Simulation summary

PBEsol run on CdCu3O4 [No. 6] finished: unit cell volume = 94.96 Å³, number of atoms in the cell = 8, volume per atom = 11.87 Å³
r²SCAN run on CoNiGa2 [No. 225] finished: unit cell volume = 191.0 Å³, number of atoms in the cell = 16